Q: What does DFT (r2SCAN) give for Ni3SnS4 [C2]?
A: The abs(m_spin) on Ni (SOC) is 0.84 Bohr magnetons.

Task: estimate the DFT (r2SCAN) result for SrMnPoO6 [P312].
Answer: abs(m_spin) on Mn (SOC) 2.46 Bohr magnetons

Task: estimate the r2SCAN+U result for LaCrReO6 [P-31c].
Answer: abs(m_spin) on Cr (SOC) 2.39 Bohr magnetons and abs(m_spin) on Re (SOC) 0.37 Bohr magnetons

Q: What does DFT (r2SCAN) give for Y6RhIr5 [Cmmm]?
A: The abs(m_spin) on Ir (SOC) is 0.14 Bohr magnetons.

Task: estimate the DFT (r2SCAN) result for Ta4MnGe [P4/mcc].
Answer: abs(m_spin) on Mn (SOC) 1.96 Bohr magnetons

Task: estimate the DFT (r2SCAN) result for K3Tl3CoO8 [R-3m].
Answer: abs(m_spin) on Co (SOC) 0.92 Bohr magnetons and total spin magnetic moment with spin-orbit coupling 1.00 μB per formula unit

Q: What does DFT (r2SCAN) give for CePa2Pu3N6 [C2/m]?
A: The abs(m_spin) on Ce (SOC) is 0.34 Bohr magnetons, the abs(m_spin) on Pu (SOC) is 4.22 Bohr magnetons and the total spin magnetic moment with spin-orbit coupling is 14.90 μB per formula unit.

Q: What does r2SCAN+U give for Mn2ZrTaO8 [Cmmm]?
A: The abs(m_spin) on Mn (SOC) is 3.08 Bohr magnetons.

Q: What does r2SCAN+U give for RbCa2PuCl8 [P2/m]?
A: The abs(m_spin) on Pu (SOC) is 4.56 Bohr magnetons and the total spin magnetic moment with spin-orbit coupling is 4.86 μB per formula unit.

Task: estimate the DFT (r2SCAN) result for MnRuIrSn [F-43m].
Answer: abs(m_spin) on Mn (SOC) 3.91 Bohr magnetons and abs(m_spin) on Ru (SOC) 0.19 Bohr magnetons

Q: What does r2SCAN+rVV10 give for Li3Y3PuSe8 [R-3m]?
A: The abs(m_spin) on Pu (SOC) is 3.87 Bohr magnetons.

Task: estimate the r2SCAN+rVV10 result for CsLiPaCl6 [P-31c].
Answer: abs(m_spin) on Pa (SOC) 0.86 Bohr magnetons and total spin magnetic moment with spin-orbit coupling 0.93 μB per formula unit

Q: What does DFT (r2SCAN) give for Ba3PaPu2O9 [C2/m]?
A: The abs(m_spin) on Pu (SOC) is 3.70 Bohr magnetons.

Task: estimate the r2SCAN+rVV10 result for RbCmS2 [P63/mmc].
Answer: Cm spin moment magnitude (with SOC) 6.53 Bohr magnetons

Q: What does DFT (r2SCAN) give for La6AuZn2 [Fmmm]?
A: The abs(m_spin) on La (SOC) is 0.25 Bohr magnetons and the total spin magnetic moment with spin-orbit coupling is 3.60 μB per formula unit.

Q: What does DFT (r2SCAN) give for VRhIrZn [Pmm2]?
A: The abs(m_spin) on V (SOC) is 0.88 Bohr magnetons and the total spin magnetic moment with spin-orbit coupling is 0.95 μB per formula unit.